DFT results

Bi24V2O41 (space group P222); r2SCAN; elastic stiffness constant C44 22.1 GPa; elastic stiffness constant C55 21.7 GPa; elastic stiffness constant C66 21.1 GPa
quadruple perovskite HoCu3Mn4O12; r2SCAN+U; Ho 5d PDOS per atom integrated over occupied states 1.1; EF-referenced center of mass of the occupied Ho 5d partial DOS -4.42 eV; Cu 3d PDOS per atom integrated over occupied states 9.2; EF-referenced center of mass of the occupied Cu 3d partial DOS -4.31 eV; Mn 3d PDOS per atom integrated over occupied states 4.8; EF-referenced center of mass of the occupied Mn 3d partial DOS -5.05 eV
PtSnSe (space group Pca21); r2SCAN; average Bader volume of Pt 21.9 Å^3; average Bader volume of Sn 19.0 Å^3; average Bader volume of Se 22.1 Å^3
CoVWN4 (space group P4122); r2SCAN; site magnetic moment (max.) 1.05 μ_B; μ0M 0.32 T; Fermi-level spin polarization magnitude 100 %; E(lowest non-FM order) − E(FM) 8 meV per magnetic atom
Ca5AgZn4 (space group P4/mmm); r2SCAN; elastic stiffness constant C11 56.5 GPa; elastic stiffness constant C12 29.0 GPa; elastic stiffness constant C13 27.0 GPa; elastic stiffness constant C33 57.1 GPa; elastic stiffness constant C44 27.9 GPa; elastic stiffness constant C66 31.7 GPa
Ir2HgGa (space group P42/mmc); LDA; mean density of states in a window of roughly ±0.4 eV centred on EF 0.498 states/eV per atom
Zr6ZnGa (space group Fm-3m); r2SCAN; elastic shear modulus 52 GPa; modulus of elasticity in tension 133 GPa
V5Pd (space group Cmmm), at 4.5 GPa; WC; mean density of states in a window of roughly ±0.2 eV centred on EF 0.895 states/eV per atom
a-Hf-Ti-Sc-O (cation ratio Hf:Ti:Sc = 35:34:31); r2SCAN with HSE06's shift (remark: a learned potential made the glass); calculated E_Tauc 4.307 eV; RI at 633 nm 2.195
MgGe4V2O12 (space group P1); r2SCAN+U; elastic shear modulus 45.6 GPa; modulus of elasticity in tension 120 GPa; Poisson ratio (ν) 0.32; D_calc 4.43 g/cm3; bulk modulus of elasticity 101 GPa; universal anisotropy index A^U 3.1
VPt8Ga2 (space group C2/m); r2SCAN; V 3d PDOS per atom integrated over occupied states 3.7; EF-referenced center of mass of the occupied V 3d partial DOS -2.25 eV; Pt 5d PDOS per atom integrated over occupied states 9.0; EF-referenced center of mass of the occupied Pt 5d partial DOS -3.53 eV; Ga 4s PDOS per atom integrated over occupied states 1.1; EF-referenced center of mass of the occupied Ga 4s partial DOS -7.77 eV
Sc2Zr5O13 (space group R3); DD-r2SCANH with spin-orbit coupling; calculated bandgap energy 6.15 eV